DFT results

Rb4Pb4Sn5 [I4mm]; r²SCAN; unit cell volume: 1109 Å³; number of atoms in the cell: 26
HfSSe [R3m]; PET-OMat-S+D3(BJ) (machine-learned potential); conventional cell volume (hexagonal axes): 203.3 Å³; number of atoms in the cell: 9
VW2GeSi5 [Fmm2]; MACE-MPA-0 (machine-learned potential); unit cell volume: 488.0 Å³; number of atoms in the cell: 36; volume per atom: 13.55 Å³
SrScS2 [R-3m]; mBEEF; cell volume V (hexagonal axes, Z = 3): 265.4 Å³
LaIr [P63/mmc]; r2SCAN+SOC; volume of the conventional unit cell (4 atoms): 100.6 Å³
BaTl2 [Imma]; LDA; cell volume V: 382.5 Å³; number of formula units Z: 4
Hg5ZnSe5Te [P3]; PET-MAD-S 1.6 (machine-learned potential); unit cell volume (12 atoms): 352.0 Å³
Be2(BH4)F3 [P21]; r2SCAN+rVV10; volume of the conventional unit cell: 195.8 Å³; number of formula units Z: 2
YBO3 [P21]; r²SCAN; unit cell volume: 105.4 Å³; number of formula units Z: 2
ZrW2Mo2C5 [P3m1]; r²SCAN; cell volume V (Z = 1): 108.7 Å³
SbInPAs [R3m]; r2SCAN+rVV10; unit cell volume (hexagonal axes): 363.8 Å³; number of atoms in the cell: 12
Y2RePt3Si4 [P-4m2]; r²SCAN; unit cell volume (10 atoms): 171.1 Å³
PdSe [P42/mbc]; rev-vdW-DF2; unit cell volume: 968.2 Å³; number of formula units Z: 24
Ti5Nb [P6/mmm]; r²SCAN; unit cell volume: 103.6 Å³; number of formula units Z: 1; volume per atom: 17.26 Å³
PdSn2 [Pnnm]; GGA-PBEsol; conventional cell volume (Z = 2): 132.6 Å³
rock-salt AgCl [Fm-3m]; r²SCAN; volume of the unit cell: 170.1 Å³; number of formula units Z: 4
Cd3ZnSe4 [R-3m]; r²SCAN; volume of the unit cell (hexagonal axes): 525.8 Å³; number of atoms in the cell: 24
WRu2Pt [Amm2]; revTPSS; unit cell volume (16 atoms): 228.2 Å³
Mg2CdGeS4 [Cm]; vdW-DF-C09 (remark: doubtful); cell volume (16 atoms): 301.7 Å³
Ba2Sr4TiO8 [I4/mmm]; rigid-ion Morse (force field); cell volume V (Z = 2): 552.4 Å³; volume per atom: 18.41 Å³
K2HfSe3 [Cmcm]; GGA-PBE; cell volume V (24 atoms): 797.3 Å³; volume per atom: 33.22 Å³
Mg2MoAs2F [P-6m2]; GGA-PBEsol; conventional cell volume (Z = 1): 110.5 Å³; volume per atom: 18.41 Å³
BaLaCd2Zn2 [P-3m1]; optB88-vdW; unit cell volume (6 atoms): 167.1 Å³
Zn2TeS [Cm]; r²SCAN; volume of the conventional unit cell: 379.8 Å³; number of formula units Z: 4; volume per atom: 23.74 Å³
Al2W2O7 [C2/m]; GGA-PBEsol; unit-cell volume: 238.3 Å³; number of formula units Z: 2
NaBiSSe [I41md]; GGA-PBEsol; volume of the conventional unit cell (Z = 4): 390.3 Å³; volume per atom: 24.40 Å³
Pt2PdTeSe5 [Cm]; WC; unit cell volume (Z = 2): 368.3 Å³
Cd2ZnTe3 [Imm2]; PET-OMAD-S (machine-learned potential); volume of the conventional unit cell: 384.4 Å³; number of formula units Z: 2; volume per atom: 32.03 Å³
Na2PdAs2 [P21/c]; r2SCAN+rVV10; unit cell volume (10 atoms): 198.2 Å³
La3FeSb [P4mm]; optB88-vdW; unit cell volume: 144.2 Å³; number of formula units Z: 1
beta-Si3N4; CHGNet 0.3.0 (machine-learned potential); cell volume V: 149.1 Å³; number of formula units Z: 2
BeHF [I212121]; HSE06; unit cell volume: 131.9 Å³; number of formula units Z: 4; volume per atom: 10.99 Å³